Computed values

1. C14H10 (P21): r2SCAN+rVV10 K/μ 2.76, longitudinal elastic wave velocity (vl) 3.49 km s⁻¹, vt 1.73 km s⁻¹, mean sound velocity vm 1.94 km s⁻¹, characteristic Debye temperature Θ 274 K, minimum lattice contribution to the thermal conductivity 0.87 W/(m K)
2. Zr2PdPtCu2Al2 (P-4m2): r2SCAN (remark: metallic, and in good metals electrons carry most of the heat) K/μ 4.85, longitudinal elastic wave velocity (vl) 4.82 km s⁻¹, vt 1.94 km s⁻¹, mean sound velocity vm 2.20 km s⁻¹, characteristic Debye temperature Θ 260 K, minimum lattice contribution to the thermal conductivity 0.77 W/(m K)
3. monoclinic Ca3Mn2Si4O14 (C2/c, monoclinic): r2SCAN+U K/μ 2.55, longitudinal elastic wave velocity (vl) 6.58 km s⁻¹, vt 3.34 km s⁻¹, mean sound velocity vm 3.75 km s⁻¹, characteristic Debye temperature Θ 489 K, minimum lattice contribution to the thermal conductivity 1.4 W/(m K)
4. orthorhombic Ba3Ga3Si (Imm2, orthorhombic): r2SCAN (remark: metallic, and in good metals electrons carry most of the heat) K/μ 1.51, longitudinal elastic wave velocity (vl) 3.45 km s⁻¹, vt 2.05 km s⁻¹, mean sound velocity vm 2.26 km s⁻¹, characteristic Debye temperature Θ 213 K, minimum lattice contribution to the thermal conductivity 0.42 W/(m K)
5. trigonal Y2Mg3Ag4 (P-3m1, trigonal): r2SCAN (remark: metallic, and in good metals electrons carry most of the heat) K/μ 4.34, longitudinal elastic wave velocity (vl) 3.78 km s⁻¹, vt 1.59 km s⁻¹, mean sound velocity vm 1.80 km s⁻¹, characteristic Debye temperature Θ 193 K, minimum lattice contribution to the thermal conductivity 0.50 W/(m K)
6. tetragonal Cr2Pd9Te (P4/mmm, tetragonal): r2SCAN (remark: metallic, and in good metals electrons carry most of the heat) K/μ 3.81, longitudinal elastic wave velocity (vl) 4.48 km s⁻¹, vt 1.98 km s⁻¹, mean sound velocity vm 2.23 km s⁻¹, characteristic Debye temperature Θ 267 K, minimum lattice contribution to the thermal conductivity 0.76 W/(m K)
7. monoclinic In2HfS3 (P2_1/m, monoclinic): r2SCAN+rVV10 K/μ 1.83, longitudinal elastic wave velocity (vl) 2.84 km s⁻¹, vt 1.59 km s⁻¹, mean sound velocity vm 1.77 km s⁻¹, characteristic Debye temperature Θ 183 K, minimum lattice contribution to the thermal conductivity 0.40 W/(m K)
8. triclinic Ag2TaV2S6 (P-1, triclinic): r2SCAN K/μ 2.85, longitudinal elastic wave velocity (vl) 4.00 km s⁻¹, vt 1.96 km s⁻¹, mean sound velocity vm 2.20 km s⁻¹, characteristic Debye temperature Θ 242 K, minimum lattice contribution to the thermal conductivity 0.60 W/(m K)
9. RhPt9Al2 (P4/mmm): r2SCAN (remark: metallic, and in good metals electrons carry most of the heat) K/μ 3.08, longitudinal elastic wave velocity (vl) 4.48 km s⁻¹, vt 2.14 km s⁻¹, mean sound velocity vm 2.40 km s⁻¹, characteristic Debye temperature Θ 291 K, minimum lattice contribution to the thermal conductivity 0.81 W/(m K)
10. orthorhombic LaAg5Al7 (Imm2, orthorhombic): r2SCAN (remark: metallic, and in good metals electrons carry most of the heat) K/μ 1.77, longitudinal elastic wave velocity (vl) 5.27 km s⁻¹, vt 2.99 km s⁻¹, mean sound velocity vm 3.33 km s⁻¹, characteristic Debye temperature Θ 378 K, minimum lattice contribution to the thermal conductivity 0.91 W/(m K)
11. trigonal ordered Hf0.5Zr1.5BiAs (P3m1, trigonal): r2SCAN (remark: metallic, and in good metals electrons carry most of the heat) K/μ 1.81, longitudinal elastic wave velocity (vl) 4.51 km s⁻¹, vt 2.54 km s⁻¹, mean sound velocity vm 2.83 km s⁻¹, characteristic Debye temperature Θ 297 K, minimum lattice contribution to the thermal conductivity 0.66 W/(m K)
12. tetragonal Y2Sc4Si3O2 (I4/mmm, tetragonal): r2SCAN (remark: metallic, and in good metals electrons carry most of the heat) K/μ 1.51, longitudinal elastic wave velocity (vl) 7.14 km s⁻¹, vt 4.24 km s⁻¹, mean sound velocity vm 4.69 km s⁻¹, characteristic Debye temperature Θ 527 K, minimum lattice contribution to the thermal conductivity 1.2 W/(m K)